First-principles data

HSE06 gives MoSi (Pnma) a volume of 14.8 Å³/atom.
MACE-MPA-0 (machine-learned potential) predicts that MnRh2Al3 (P4/mmm) has a volume of 13.3 Å³/atom.
r2SCAN gives EuTa2S6 (P21/c) a volume of 23.1 Å³/atom.
r2SCAN predicts that ZrTaGa2 (Pnma) has a volume of 17.8 Å³/atom.
r2SCAN predicts that Na2CeNpN4 (P2/m) has a volume of 15.0 Å³/atom.
PBEsol predicts that Ti2HfNi (P4/mmm) has a volume of 15.9 Å³/atom.
BEEF-vdW gives In2Ga3P4Sb (R3m) (ε_[11-20] = -3%, uniaxial) a volume of 24.8 Å³/atom.
r2SCAN gives zinc-blende GeSi a volume of 21.3 Å³/atom.
PBEsol gives CdZn2O3 (P3m1) a volume of 13.1 Å³/atom.
r2SCAN+rVV10 gives C8H20AgBiI5N (P-1) a volume of 14.0 Å³/atom.
r2SCAN+rVV10 gives SnGeS2 (P21/c) ((2,2) superlattice) a volume of 22.8 Å³/atom.
r2SCAN+rVV10 gives Ca3Zn2Bi4 (C2/m) a volume of 27.9 Å³/atom.
r2SCAN gives Ta2Nb3Mo (Cmmm) a volume of 17.6 Å³/atom.
r2SCAN+U predicts that Na4Sc3VO8 (R-3m) has a volume of 11.3 Å³/atom.
PET-MAD-S 1.6 (machine-learned potential) predicts that Mo2Al3 (I4/mmm) (-1.2% biaxial strain in the (001) plane) has a volume of 15.1 Å³/atom.
OFR2 predicts that TaZn7 (Fm-3m) (+3% uniaxial strain along [111]) has a volume of 14.8 Å³/atom.